Simulation summary

compound & symmetry & functional & result \\
\hline
Hg3O2(SO4) (basic mercury(II) sulfate) & P31, #144 & r2SCAN meta-GGA & electron mass (in the ab plane) 0.34 m_e; electron mass (along c) 0.53 m_e \\
OsCl2F2 & Cmmm, #65 & r2SCAN+rVV10 & electron mass (along b) 3.1 m_e; electron mass (along a) 4.8 m_e; electron mass (along c) 14 m_e \\
Na2PuO3 & C2/c, #15 & r2SCAN meta-GGA & electron mass (along a) 5.5 m_e; electron mass (along b) 7.0 m_e \\
MoCr2Si6 & C222, #21 & r2SCAN meta-GGA & electron mass (along a) 0.64 m_e; electron mass (along b) 0.73 m_e; electron mass (along c) 1.4 m_e \\